When Ba3N2 [P-3m1] is calculated with r2SCAN+rVV10, the saturation magnetization is 0.008 T and the degree of spin polarisation at the Fermi energy is -53 %.

When Co3Li2F8 [C2/m] is calculated with r2SCAN+U, the saturation magnetization is 0.70 T.

We ran r²SCAN on double perovskite YbSr2SbO6 and found that its saturation magnetization is 0.084 T.

We ran r²SCAN on CuNi9V2 [P4/mmm] and found that its saturation magnetization is 0.042 T and its degree of spin polarisation at the Fermi energy is -53 %.

We ran r²SCAN on Sr6MgCu [Amm2] and found that its saturation magnetization is 0.009 T.

When AgFe4Zr [F-43m] is calculated with r²SCAN, the saturation magnetization is 1.23 T and the degree of spin polarisation at the Fermi energy is 16 %.

We ran r²SCAN on PtPd2Ni [P4mm] and found that its saturation magnetization is 0.42 T and its degree of spin polarisation at the Fermi energy is -52 %.

When Mn5WP6O24 [P1] is calculated with r2SCAN+U, the saturation magnetization is 0.077 T.

We ran r2SCAN+U on Ba2TiNbO6 [Fm-3m] and found that its saturation magnetization is 0.048 T and its degree of spin polarisation at the Fermi energy is 12 %.

We ran r²SCAN on HfEuGe2O7 [C2] and found that its saturation magnetization is 0.54 T.

We ran r²SCAN on PtIrTi6 [Pm-3] and found that its saturation magnetization is 0.074 T and its degree of spin polarisation at the Fermi energy is 2 %.

We ran r2SCAN+U+rVV10 on MoAgKCl6 [P-31c] and found that its saturation magnetization is 0.093 T.

When KTlNpCl6 [P-31c] is calculated with r2SCAN+rVV10, the saturation magnetization is 0.12 T.

When Ir6Ni5Co [Immm] is calculated with r²SCAN, the saturation magnetization is 0.15 T and the degree of spin polarisation at the Fermi energy is -2 %.

We ran r2SCAN+rVV10 on Fr3P2 [C2/c] and found that its saturation magnetization is 0.059 T and its degree of spin polarisation at the Fermi energy is -100 %.

We ran r2SCAN+U on Fe10Sr10O29 [Pmmm] and found that its saturation magnetization is 0.14 T and its degree of spin polarisation at the Fermi energy is 56 %.